First-principles data

Cd2PtAg (P4/mmm) by SCAN+rVV10 → unit cell volume 69.50 Å³, number of formula units Z 1
Gd3Ni (Pnma) by r2SCAN → unit cell volume (Z = 4) 436.5 Å³
Zr3CoSi3 (Cmcm) by r2SCAN → unit cell volume (Z = 4) 457.0 Å³
Sr2HfTiO6 (P2_1/c) by r²SCAN+U → unit cell volume 256.0 Å³, number of atoms in the cell 20
Nb2WMo2 (R-3m) by r2SCAN → unit cell volume (hexagonal axes, Z = 3) 248.5 Å³
Mg3Pt2CuGa3 (P-62m) by r2SCAN → unit cell volume 146.6 Å³, number of atoms in the cell 9
Fe5O8 (P-1) by r²SCAN+U → unit cell volume (13 atoms) 133.1 Å³
bromine (Br) (R-3m) by rVV10 → unit cell volume (hexagonal axes) 202.1 Å³, number of atoms in the cell 6
Na2CuPS4 (I-4) by PBEsol → unit cell volume 327.3 Å³, number of formula units Z 2, volume per atom 20.46 Å³
lonsdaleite silicon by GFN1-xTB (tight binding) → unit cell volume 88.11 Å³, number of atoms in the cell 4
CaMgTe2 (Cmcm) by PET-OMAD-S+D3(BJ) (machine-learned potential) → unit cell volume (Z = 4) 472.7 Å³
MoSeTe (Pm) by HSE06+D3(BJ) → unit cell volume 127.3 Å³, number of atoms in the cell 6
SiZrTi2O8 (P422) by CHGNet 0.3.0 (machine-learned potential) → unit cell volume (12 atoms) 118.2 Å³, volume per atom 9.852 Å³
Be5Al6O14 (P1) by r2SCAN → unit cell volume (Z = 1) 206.2 Å³
SnGeO4 (Cmmm) by vdW-DF-C09 → unit cell volume 133.8 Å³, number of atoms in the cell 12
LiBaP (P6_3/mmc) by r²SCAN+rVV10 → unit cell volume (6 atoms) 152.2 Å³